Simulation summary

| Compound | Symmetry | Case | Functional | Remark | Result |
|---|---|---|---|---|---|
| wolframite-type ScNbO4 | P2/c | holes | r2SCAN with spin–orbit coupling | - | (S²σ/τ)_max at T = 300 K 24 ×10¹⁰ W/(m K² s); (S²σ/τ)_max at T = 600 K 41 ×10¹⁰ W/(m K² s); (S²σ/τ)_max at T = 900 K 47 ×10¹⁰ W/(m K² s) |
| monoclinic barium zinc arsenide Ba3Zn2As4 | C2/m | - | r2SCAN+rVV10 | - | partial DOS of Ba 5d states at EF per eV and Ba atom 0.085; partial DOS of Zn 3d states at EF per eV and Zn atom 0.003; partial DOS of As 4s states at EF per eV and As atom 0.008; partial DOS of As 4p states at EF per eV and As atom 0.11 |
| Nb3SeI3Br4 | P3m1 | at 600 K | r2SCAN+rVV10 | - | median phonon group velocity (heat-carrying modes, κ_max direction) 1.7 km/s; median heat-carrier lifetime in the most thermally conductive direction 9.5 ps |
| tetragonal CdIn2GeN4 | I-42m | at 300 K | r2SCAN | - | phonon thermal conductivity 36 W/m·K; isotope-pure lattice thermal conductivity (LTC) 38 W/m·K; lattice thermal conductivity of a polycrystal with 100 nm grains 13 W/m·K; thermal diffusivity α (lattice only) 16 mm²/s; CV 2.20 MJ/(m³ K); heat-capacity-weighted anharmonic linewidth (% of frequency) 0.54 |
| BaCu(SeO4)2 | P-1 | - | r2SCAN | - | distance to the convex hull 39 meV/atom; cohesive energy per atom 4.05 eV per atom; calculated density 4.88 g/cc |
| orthorhombic strontium arsenide Sr3As2 | Pnma | at 300 K | r2SCAN+rVV10 | - | κ_lat (a axis) 1.4 W/m·K; lattice thermal conductivity along [010] 2.0 W/m·K; c-axis lattice thermal conductivity 1.1 W/m·K |
| CaWO4 | I41/a | (101) surface, 14.2 Å film | HISS | - | conduction band minimum below the vacuum level 1.27 eV |
| rhombohedral PdNi5Te6Se2 | R3m | at 1 GPa | PBEsol+DMFT | - | largest lasting magnetic moment of any d shell in the paramagnetic regime 0.124 Bohr magnetons; max. d-shell μ_inst 1.037 Bohr magnetons; QP mass enhancement 1.234 |
| MnFe2PtNi2 | P4mm | (110) surface, 7.4 Å film | r2SCAN | not the ground state | N(E) within ~0.2 eV of EF 0.737 states/eV per atom; spin polarisation of the electronic states near the Fermi level -45.33 %; maximum local spin moment 4.190 Bohr magnetons |
| garnet-type Ca3Zn3Te2O12 | - | missing calcium atom | HSE06 | - | (+1/+2) level relative to the valence band maximum 0.31 eV; (+1/+2) level's depth below the conduction band minimum 3.92 eV; (-2/-1) level relative to the valence band maximum 1.26 eV; (-2/-1) level's depth below the conduction band minimum 2.97 eV |
| FeAs4 | C2221 | - | r2SCAN | - | distance to the convex hull 30 meV/atom; cohesive energy per atom 3.28 eV per atom; calculated density 6.73 g/cc |
| Na2Pb2USe6 | C2/m | - | r2SCAN+rVV10 | - | nearest-neighbour bond length d(U–Se) 2.67 Å; nearest-neighbour bond length d(Na–Se) 2.99 Å; nearest-neighbour bond length d(Pb–Se) 2.99 Å |
| trigonal Bi2Ge2Se5 | P-3m1 | electrons | HSE06 with spin–orbit coupling | - | (PF/τ)_max (300 K, abs(S) ≥ 100 μV/K) 1.9 ×10¹⁰ W/(m K² s); (PF/τ)_max (600 K, abs(S) ≥ 100 μV/K) 6.1 ×10¹⁰ W/(m K² s) |
| tetragonal barium gallium aluminum telluride BaGaAlTe4 | P4/nbm | vanadium dopant on a gallium site, in the growth that favours it most | r2SCAN+rVV10 with HSE06 band edges | - | formation energy (charge +2, Fermi level at VBM) 0.72 eV; formation energy (charge +1, Fermi level at VBM) 0.38 eV; formation energy (charge 0, Fermi level at VBM) 0.74 eV; formation energy (charge -1, Fermi level at VBM) 2.46 eV |
| tetragonal iron cobalt nitride Fe7CoN2 | I4/mmm | - | HSE06 | - | net magnetization 2.16 μB per atom |
| SnRu2Se4 | Pnma | - | r2SCAN+rVV10 | - | net magnetization 0.00 μB per atom |